SmNiBC [P4/nmm] was studied in r2SCAN meta-GGA, where its r2SCAN square-wire resistivity ρ (w = 8 nm, T = 300 K) equals 46.7 μΩ·cm.

half-Heusler MgCuSb was studied in r2SCAN meta-GGA, where its r2SCAN square-wire resistivity ρ (w = 8 nm, T = 300 K) equals 80.0 μΩ·cm.

Within r2SCAN meta-GGA, Ni3GaTe2 (nickel gallium telluride) [P63/mmc] is found to have a r2SCAN square-wire resistivity ρ (w = 8 nm, T = 300 K) of 24.1 μΩ·cm.

Within r2SCAN meta-GGA, TbB2C2 [P4/mbm] is found to have a r2SCAN square-wire resistivity ρ (w = 8 nm, T = 300 K) of 34.3 μΩ·cm.